Crystal; Space group; Method; Result
Ag2AsCu2O6; C2/m; r2SCAN+U; "cell volume (Z = 2) 264.9 Å³; volume per atom 12.04 Å³"
C3MoTi3; Cmcm; PBEsol; cell volume (28 atoms) 308.1 Å³
Ba3O6Ta; C2/m; r2SCAN; "cell volume (20 atoms) 349.4 Å³; volume per atom 17.47 Å³"
Ga2LaN5Sc2; R-3m; PBEsol; cell volume (hexagonal axes, Z = 3) 349.0 Å³
FeGa7N8; P3m1; r2SCAN; "cell volume 183.4 Å³; number of atoms in the cell 16"
Rb3La2CeO6; C2/m; r2SCAN+U; cell volume (24 atoms) 469.7 Å³
AuBaGeSr; R3m; r2SCAN+SOC; "cell volume (hexagonal axes) 458.0 Å³; number of atoms in the cell 12"
AlBNSb; Pmm2; PBE+D3(BJ); "cell volume 124.9 Å³; number of formula units Z 2"
HfB12; Fm-3m; r2SCAN; "cell volume 400.9 Å³; number of atoms in the cell 52; volume per atom 7.710 Å³"
Hf2Zr2C3O; R-3m; r2SCAN; "cell volume (hexagonal axes, Z = 3) 302.2 Å³; volume per atom 12.59 Å³"
AlAuIn2Sb4; P-4m2; MACE-MPA-0 (machine-learned potential); cell volume (Z = 1) 262.9 Å³
Au4BaBi4; I4/m; HSEsol; cell volume (18 atoms) 490.1 Å³
Ca2Sb2Sr2Te; I4/mmm; PBEsol; "cell volume 526.5 Å³; number of atoms in the cell 14"
monoclinic Nb6C5; C2/m; HISS+SOC; "cell volume 261.7 Å³; number of atoms in the cell 22"
GaMo6Sb; Pm-3; LAK; cell volume (8 atoms) 131.5 Å³
NTcV; P4/nmm; r2SCAN; cell volume (Z = 2) 63.66 Å³
AgCl4Cs2Li; P4mm; rVV10; "cell volume 236.8 Å³; number of atoms in the cell 8; volume per atom 29.61 Å³"
AuNV3; Pm-3m; PBEsol; cell volume (5 atoms) 60.30 Å³
titanium disulphide; P-3m1; PBE+D3(BJ); "cell volume 53.78 Å³; number of atoms in the cell 3; volume per atom 17.93 Å³"
Bi2ILaO4; P4/mmm; r2SCAN-L; "cell volume 157.4 Å³; number of formula units Z 1"
At3BrHf4N4; Fmm2; vdW-DF2; "cell volume (48 atoms) 1267 Å³; volume per atom 26.39 Å³"
MgSn2Y3; P4/mmm; vdW-DF2; "cell volume 170.6 Å³; number of formula units Z 1"
AlLu; Pm-3m; r2SCAN; cell volume (Z = 1) 42.58 Å³
Ge4IrTl; I4/mcm; r2SCAN; cell volume (Z = 4) 538.6 Å³
Al12CaLa6NaO20Si12Th8; R-3m; r2SCAN; "cell volume (hexagonal axes) 3265 Å³; number of atoms in the cell 180"
NiPbZr2; P2_1/m; HSE06; cell volume (Z = 2) 164.1 Å³
Ga4GdGe2Ni; R-3m; MACE-MPA-0 (machine-learned potential); "cell volume (hexagonal axes) 460.4 Å³; number of atoms in the cell 24"
NiAs-type titanium(II) telluride; -; PBE; cell volume (4 atoms) 85.40 Å³
Ti2HfCN2; C2; r2SCAN; "cell volume (12 atoms) 126.1 Å³; volume per atom 10.51 Å³"
HfZr2; P6_3/mmc; r2SCAN; "cell volume 138.6 Å³; number of atoms in the cell 6; volume per atom 23.10 Å³"
Co2FeGa2Ir2Zn; P4mm; MACE-MPA-0 (machine-learned potential); "cell volume 103.9 Å³; number of atoms in the cell 8"
Cl12Cu4RbSr3; R32; r2SCAN+U+rVV10; "cell volume (hexagonal axes) 1854 Å³; number of atoms in the cell 60; volume per atom 30.90 Å³"